Formula; Space group; Case; Method; Result
tetragonal As4CdGe2Mg; I-4; C replacing As, under the most favorable growth conditions for the defect; r2SCAN+rVV10 with HSE06 band edges; formation energy with the Fermi level at midgap 2.48 eV
tetragonal Fe4MnNiPd4; P4mm; -; DFT (PBEsol); magnetic moment 1.7 μ_B/atom